First-principles data

trigonal Sn3Se2Te (No. 164), started as P3m1 by HSE06 (remark: doubtful: it includes the strain energy of another functional's geometry) => relative total energy (P-3m1 phase taken as zero) 0.01 meV/atom